Simulation summary

According to r²SCANh, Li$_{5}$YS$_{4}$ (P2/m) has a total spin moment of 0.00 μB/formula unit.

At the r²SCAN level, RbMnCrSe2 (I-4m2) shows a net moment m per formula unit of 0.00 Bohr magnetons.

According to r²SCANh, La$_{4}$Ti$_{5}$Te$_{3}$O$_{24}$ (P1) has a total magnetic moment of 0.00 μB per formula unit.

According to r²SCAN+rVV10, CuNpI$_{6}$ (C2/m) has a magnetic moment of 0.00 μB per formula unit.

At the HSE06 level, NiMnF6 (R-3) shows a magnetic moment per formula unit of 5.00 μB.

According to LDA (VWN), Co$_{4}$GaAl$_{2}$Sn (Pmmm) (remark: another spin order may be lower) has a total magnetic moment of 1.41 μB per formula unit.

According to SCAN+rVV10, AgCo$_{4}$MnSe$_{8}$ (F$\bar{4}$3m) (remark: another spin order may be lower) has a total magnetization of 4.00 μB per formula unit.

At the r²SCAN+rVV10 level, Y$_{2}$AgTe (R$\bar{3}$m) shows a magnetic moment per formula unit of 0.00 μB.

According to r²SCAN, Cu$_{5}$FeS$_{4}$ (R3m) has a magnetic moment per formula unit of 0.00 μB.

According to r²SCAN+U, Li$_{2}$Mn$_{2}$Si$_{2}$O$_{7}$ (Ama2) has a total magnetic moment of 0.00 μB per formula unit.

According to r²SCAN, BaAuTl$_{3}$ (I4mm) has a net moment per formula unit of 0.00 μB.

At the r²SCAN+rVV10 level, lutetium trichloride (LuCl$_{3}$) (R$\bar{3}$c) shows a net moment of 0.00 μB/formula unit.

According to r²SCAN, Ag$_{6}$RhF$_{8}$ (R$\bar{3}$m) has a magnetic moment of 0.00 μB/formula unit.

According to HSE06, Tl$_{2}$FeFCl$_{3}$ (Immm) (remark: not the ground state) has a net moment m per formula unit of 4.00 Bohr magnetons.

According to r²SCAN, TaFeIr2 (P4/mmm) has a total spin moment of 0.00 μB per formula unit.

At the PBE+U level, Gd$_{3}$Cu$_{4}$Ga$_{7}$ (C2/m) (remark: another spin order may be lower) shows a magnetic moment of 21.77 μB per formula unit.

At the r²SCAN+U level, MgMn2Sb4O12 (P1) shows a net moment of 0.00 μB/formula unit.

According to r²SCAN, KMgP3O9 (P-6c2) has a magnetic moment of 0.00 μB/formula unit.

At the PBE level, TbMgCd$_{4}$ (F$\bar{4}$3m) (remark: 4f moments left out) shows a total magnetization of 0.00 μB per formula unit.

According to r²SCAN, PbTi3O7 (R-3) has a magnetic moment of 0.00 μB/formula unit.

At the HISS level, WHfTiO$_{6}$ (P312) (remark: another spin order may be lower) shows a magnetic moment of 2.00 μB per formula unit.

At the LDA+SOC level, CaCrF$_{6}$ (R$\bar{3}$m) (remark: another spin order may be lower) shows a total magnetic moment per formula unit of 2.00 μB.

At the HSE06+D3 level, Bi2ZnFeTe5 (P-3m1) (remark: the magnetic order is undecided) shows a magnetic moment per formula unit of 4.00 μB.

According to PBEsol, h-holmium manganite (remark: in its own antiferromagnetic order; 4f moments left out) has a net moment per formula unit of 0.00 μB.

At the r²SCAN level, lanthanum mononitride (LaN) (Cmcm) shows a total magnetic moment per formula unit of 0.00 μB.

According to r²SCAN, Zr3Cu2Au (P4mm) has a net moment of 0.00 μB/formula unit.

At the r²SCAN level, U$_{2}$NSe$_{2}$ (Pmmn) shows a total spin moment of 4.89 μB per formula unit.

At the r²SCAN level, Fe9Co3Ni4 (Pm-3m) shows a net moment per formula unit of 35.50 μB.

According to r²SCAN, TaV$_{2}$ Laves phase (Fd$\bar{3}$m) has a net magnetic moment of 0.00 μB/formula unit.

At the r²SCAN+rVV10 level, α-aluminium orthophosphate shows a net moment of 0.00 μB/formula unit.

At the HSE06 level, Fe$_{3}$Ni$_{2}$ (P4/mmm) shows a total magnetic moment per formula unit of 10.00 μB.

According to r²SCAN+U, tungstia (WO$_{3}$) (I23) has a total magnetic moment of 0.00 μB per formula unit.